{"compound": "tetragonal Cs3ZnH5 (cesium zinc hydride)", "space_group": "#140", "method": "r2SCAN", "electron density of states mass [m_e]": 1.6, "effective density of conduction states at 300 K [per cm³]": 4.9e+19, "distance to the next conduction band [eV]": 0.00, "hole mass [m_e]": 0.84, "hole density of states mass [m_e]": 0.81, "effective density of valence states at 300 K [per cm³]": 1.8e+19}
{"compound": "trigonal KMn2SnBr8 (potassium manganese tin bromide)", "space_group": "#147", "method": "r2SCAN+U+rVV10", "electron density of states mass [m_e]": 0.21, "effective density of conduction states at 300 K [per cm³]": 2.5e+18, "distance to the next conduction band of its spin [eV]": 3.46, "distance to the conduction bottom of the other spin [eV]": 2.93, "hole mass [m_e]": 5.7, "hole density of states mass [m_e]": 8.8}
{"compound": "monoclinic Cd3(SeO3)2Cl2", "space_group": "#12", "method": "r2SCAN", "electron density of states mass [m_e]": 1.1, "effective density of conduction states at 300 K [per cm³]": 2.8e+19, "distance to the next conduction band [eV]": 0.88, "hole mass [m_e]": 1.7, "hole density of states mass [m_e]": 3.0, "effective density of valence states at 300 K [per cm³]": 1.3e+20}
{"compound": "orthorhombic Li4Mn(BO3)2", "space_group": "#58", "method": "r2SCAN+U", "electron density of states mass [m_e]": 0.63, "effective density of conduction states at 300 K [per cm³]": 1.3e+19, "distance to the next conduction band of its spin [eV]": 0.49, "hole mass [m_e]": 3.1, "hole density of states mass [m_e]": 7.7, "effective density of valence states at 300 K [per cm³]": 5.4e+20}
{"compound": "orthorhombic CdAmTiSbO7", "space_group": "#74", "method": "r2SCAN", "electron density of states mass [m_e]": 8.6, "effective density of conduction states at 300 K [per cm³]": 6.3e+20, "distance to the next conduction band of its spin [eV]": 0.00, "distance to the conduction bottom of the other spin [eV]": 0.27, "hole mass [m_e]": 4.6, "hole density of states mass [m_e]": 5.2}
{"compound": "orthorhombic Li2CeMnS4 (lithium cerium manganese sulfide)", "space_group": "#74", "method": "r2SCAN", "electron density of states mass [m_e]": 26, "effective density of conduction states at 300 K [per cm³]": 3.3e+21, "distance to the next conduction band of its spin [eV]": 0.00, "hole mass [m_e]": 0.99, "hole density of states mass [m_e]": 2.1, "effective density of valence states at 300 K [per cm³]": 7.7e+19}
{"compound": "monoclinic potassium nitrite", "space_group": "#8", "method": "r2SCAN", "electron density of states mass [m_e]": 15, "effective density of conduction states at 300 K [per cm³]": 1.5e+21, "distance to the next conduction band [eV]": 2.89, "hole mass [m_e]": 4.2, "hole density of states mass [m_e]": 6.9, "effective density of valence states at 300 K [per cm³]": 4.5e+20}
{"compound": "monoclinic Y3Ti3O8Se2", "space_group": "#11", "method": "r2SCAN+U", "electron density of states mass [m_e]": 2.4, "effective density of conduction states at 300 K [per cm³]": 9e+19, "distance to the next conduction band of its spin [eV]": 0.24, "hole mass [m_e]": 14, "hole density of states mass [m_e]": 16, "effective density of valence states at 300 K [per cm³]": 1.5e+21}
{"compound": "C30H30CoN4O10", "space_group": "P-1", "method": "r2SCAN+rVV10", "electron density of states mass [m_e]": 3.6, "effective density of conduction states at 300 K [per cm³]": 1.7e+20, "distance to the next conduction band of its spin [eV]": 0.10, "distance to the conduction bottom of the other spin [eV]": 0.19, "hole density of states mass [m_e]": 15, "effective density of valence states at 300 K [per cm³]": 1.4e+21}
{"compound": "K2Pt(CN)4", "space_group": "Pccn", "method": "r2SCAN", "electron density of states mass [m_e]": 1.7, "effective density of conduction states at 300 K [per cm³]": 5.3e+19, "distance to the next conduction band [eV]": 0.00, "hole mass [m_e]": 0.85, "hole density of states mass [m_e]": 6.0, "effective density of valence states at 300 K [per cm³]": 3.7e+20}
{"compound": "rhombohedral K4HgSb2 (potassium mercury antimonide)", "space_group": "#166", "method": "r2SCAN+rVV10", "electron density of states mass [m_e]": 0.28, "effective density of conduction states at 300 K [per cm³]": 3.7e+18, "distance to the next conduction band [eV]": 1.31, "hole mass [m_e]": 3.2, "hole density of states mass [m_e]": 9.6, "effective density of valence states at 300 K [per cm³]": 7.5e+20}
{"compound": "triclinic NaNb2WO8 (sodium niobium tungsten oxide)", "space_group": "#2", "method": "r2SCAN+U", "electron density of states mass [m_e]": 1.3, "effective density of conduction states at 300 K [per cm³]": 3.9e+19, "distance to the next conduction band of its spin [eV]": 0.32, "hole mass [m_e]": 2.5, "hole density of states mass [m_e]": 5.3, "effective density of valence states at 300 K [per cm³]": 3e+20}
{"compound": "Rb2RhO4", "space_group": "C2/m", "method": "r2SCAN", "electron density of states mass [m_e]": 14, "effective density of conduction states at 300 K [per cm³]": 1.3e+21, "distance to the next conduction band of its spin [eV]": 0.00, "hole mass [m_e]": 30, "hole density of states mass [m_e]": 15, "effective density of valence states at 300 K [per cm³]": 1.4e+21}
{"compound": "trigonal Cs2CaMnBr6 (cesium calcium manganese bromide)", "space_group": "#164", "method": "r2SCAN+U+rVV10", "electron density of states mass [m_e]": 5.9, "effective density of conduction states at 300 K [per cm³]": 3.6e+20, "distance to the next conduction band of its spin [eV]": 0.34, "hole mass [m_e]": 2.1, "hole density of states mass [m_e]": 4.6, "effective density of valence states at 300 K [per cm³]": 2.5e+20}
{"compound": "PuSn2F8", "space_group": "C2/m", "method": "r2SCAN+rVV10", "electron density of states mass [m_e]": 21, "effective density of conduction states at 300 K [per cm³]": 2.4e+21, "distance to the next conduction band of its spin [eV]": 0.18, "distance to the conduction bottom of the other spin [eV]": 0.97, "hole mass [m_e]": 1.8, "hole mass within layers [m_e]": 1.8}
{"compound": "RbMnPuCl6", "space_group": "P-31c", "method": "r2SCAN+U+rVV10", "electron density of states mass [m_e]": 12, "effective density of conduction states at 300 K [per cm³]": 1e+21, "distance to the next conduction band of its spin [eV]": 0.00, "distance to the conduction bottom of the other spin [eV]": 1.67, "hole density of states mass [m_e]": 15, "effective density of valence states at 300 K [per cm³]": 1.5e+21}
{"compound": "zinc-blende GaSb", "space_group": "F-43m", "method": "r2SCAN+rVV10", "electron density of states mass [m_e]": 0.033, "effective density of conduction states at 300 K [per cm³]": 1.5e+17, "distance to the next conduction band [eV]": 2.34, "hole mass [m_e]": 0.27, "hole density of states mass [m_e]": 0.92, "effective density of valence states at 300 K [per cm³]": 2.2e+19, "observed": "hole mass 0.4 m_e (cubic)"}
{"compound": "monoclinic K2PO4", "space_group": "#14", "method": "r2SCAN", "electron density of states mass [m_e]": 15, "effective density of conduction states at 300 K [per cm³]": 1.5e+21, "distance to the next conduction band [eV]": 0.00, "hole mass [m_e]": 8.4, "hole density of states mass [m_e]": 11, "effective density of valence states at 300 K [per cm³]": 9.6e+20}
{"compound": "Rb2Mg3GeAs4", "space_group": "C222", "method": "r2SCAN+rVV10", "electron density of states mass [m_e]": 0.92, "effective density of conduction states at 300 K [per cm³]": 2.2e+19, "distance to the next conduction band [eV]": 1.16, "hole mass [m_e]": 0.78, "hole density of states mass [m_e]": 1.5, "effective density of valence states at 300 K [per cm³]": 4.6e+19}
{"compound": "orthorhombic yttrium orthoborate", "space_group": "#40", "method": "r2SCAN", "electron density of states mass [m_e]": 0.61, "effective density of conduction states at 300 K [per cm³]": 1.2e+19, "distance to the next conduction band [eV]": 0.42, "hole mass [m_e]": 2.0, "hole density of states mass [m_e]": 4.6, "effective density of valence states at 300 K [per cm³]": 2.5e+20}
{"compound": "LiMnO(PO4)", "space_group": "P-1", "method": "r2SCAN+U", "electron density of states mass [m_e]": 4.0, "effective density of conduction states at 300 K [per cm³]": 2e+20, "distance to the next conduction band of its spin [eV]": 0.15, "hole mass [m_e]": 3.8, "hole density of states mass [m_e]": 11, "effective density of valence states at 300 K [per cm³]": 8.9e+20}
{"compound": "orthorhombic TlAgMgSe2 (thallium silver magnesium selenide)", "space_group": "#67", "method": "r2SCAN+rVV10", "electron density of states mass [m_e]": 0.45, "effective density of conduction states at 300 K [per cm³]": 7.7e+18, "distance to the next conduction band [eV]": 0.34, "hole mass [m_e]": 0.46, "hole density of states mass [m_e]": 0.48, "effective density of valence states at 300 K [per cm³]": 8.2e+18}
{"compound": "trigonal Rb3Cd2NiF9 (rubidium cadmium nickel fluoride)", "space_group": "#164", "method": "r2SCAN+U", "electron density of states mass [m_e]": 0.48, "effective density of conduction states at 300 K [per cm³]": 8.3e+18, "distance to the next conduction band of its spin [eV]": 0.88, "hole mass [m_e]": 3.2, "hole density of states mass [m_e]": 8.4, "effective density of valence states at 300 K [per cm³]": 6.1e+20}
{"compound": "rhombohedral Tl3TeO3F3", "space_group": "#160", "method": "r2SCAN", "electron density of states mass [m_e]": 0.89, "effective density of conduction states at 300 K [per cm³]": 2.1e+19, "distance to the next conduction band [eV]": 1.61, "hole mass [m_e]": 7.4, "hole density of states mass [m_e]": 18, "effective density of valence states at 300 K [per cm³]": 1.9e+21}